First-principles data

Within r2SCAN+rVV10, PdTaF₆ (C2/m) is found to have a cell length b of 5.976 Å, a c of 5.309 Å, a density ρ of 5.837 g cm⁻³, a nearest-neighbor distance averaged over all atoms of 1.951 Å and a conventional unit cell angle β of 109.7 deg.

P substituting for S in LiAuS2 (C2/m) (5.56% P) was studied in PBEsol, where its cell length b equals 3.571 Å, its c equals 6.352 Å, its ⟨d⟩ from the doped site to its 5 NNs equals 2.601 Å and its change in average atomic volume equals -0.030 %.

Within r2SCAN+D3(BJ), GaAlNSb (Pmn2₁) (remark: doubtful: the cell's symmetry or starting geometry may have kept it from a lower structure) is found to have a cell length b of 9.108 Å, a c of 5.238 Å and a density ρ of 5.169 g cm⁻³.